formula	space group	theory	result
Li2MnS6V2	C2/m	r2SCAN with spin–orbit coupling	spin magnetisation 0.43 T
BaSbY	I4/mmm	PET-MAD-S 1.6 (machine-learned potential)	volume 36.0 Å³ per atom
Ag5Ga4	I4/mmm	MS1	density of states within about 0.2 eV of the Fermi level 0.295 states/eV per atom
C16 FeZr2	-	the RPA on formation and cohesion (on r2SCAN's orbitals)	cohesive energy by the RPA 5.41 eV per atom